DFT results

Q: What does SevenNet-l3i5 (machine-learned potential) give for spinel trinickel tetrasulfide?
A: The cell volume (Z = 8) is 834.5 Å³ and the volume per atom is 14.90 Å³.

Q: What does r²SCAN give for Pb3Mg2S3Se2 (R3m)?
A: The unit cell volume (hexagonal axes, Z = 3) is 724.0 Å³.

Q: What does r2SCAN+U give for monoclinic CuO₄PdPt₂ (P2/m, No. 10)?
A: The unit cell volume (8 atoms) is 98.24 Å³ and the volume per atom is 12.28 Å³.

Q: What does r²SCAN give for monoclinic VAs₂ (vanadium diarsenide) (C2/m, No. 12)?
A: The volume of the unit cell (12 atoms) is 192.0 Å³ and the volume per atom is 16.00 Å³.

Task: estimate the GGA-PBE result for cubic Ru₂TaTi (Fm3̄m, No. 225).
Answer: cell volume V 245.2 Å³, number of formula units Z 4 and volume per atom 15.32 Å³

Q: What does LDA give for Hg5S3Se2 (R3m)?
A: The volume of the conventional unit cell (hexagonal axes) is 783.1 Å³ and the number of formula units Z is 3.

Q: What does GGA-PBE give for tetragonal AsBiNi₂Zn₂ (P4mm, No. 99)?
A: The cell volume V is 96.86 Å³ and the number of atoms in the cell is 6.

Task: estimate the rev-vdW-DF2 result for trigonal Hf₂Se₄Te₂V (P3m1, No. 156).
Answer: unit cell volume (Z = 1) 231.1 Å³

Task: estimate the PET-OMat-S (machine-learned potential) result for monoclinic AgAuLa₂Mg₄ (Pm, No. 6).
Answer: cell volume V (Z = 3) 602.2 Å³

Q: What does GGA-PBEsol give for hexagonal C₉Ca₉Se₂Te (P6̄2m, No. 189)?
A: The volume of the unit cell (21 atoms) is 399.4 Å³.

Task: estimate the MACE-MPA-0 (machine-learned potential) result for rhombohedral AlGaMgO₄ (R3m, No. 160).
Answer: cell volume V (hexagonal axes) 223.4 Å³ and number of atoms in the cell 21

Task: estimate the PET-OMat-S (machine-learned potential) result for tetragonal Hg₂Se₂TeZn (I4̄m2, No. 119).
Answer: unit-cell volume (12 atoms) 361.5 Å³

Q: What does PBE+D3(BJ) give for tetragonal AgInO₂ (silver indium oxide) (P4/mmm, No. 123)?
A: The cell volume V is 58.53 Å³ and the number of atoms in the cell is 4.

Task: estimate the r²SCAN result for zinc-blende ZnSe (F-43m).
Answer: unit cell volume (8 atoms) 182.1 Å³

Q: What does GGA-PBEsol give for triclinic Cu₂HgS₂SeSiTe (P1, No. 1)?
A: The unit-cell volume (8 atoms) is 172.4 Å³ and the volume per atom is 21.55 Å³.

Task: estimate the BEEF-vdW result for cubic Br₆Fr₂W (Fm3̄m, No. 225).
Answer: unit-cell volume (Z = 4) 1438 Å³